At the rev-vdW-DF2 level, ScSCl (R3m) shows a volume of the unit cell (hexagonal axes) of 255.0 Å³, a number of formula units Z of 3 and a volume per atom of 28.34 Å³.

At the AM05 level, TiNb2CN2 (Amm2) shows a volume of the unit cell (12 atoms) of 127.3 Å³.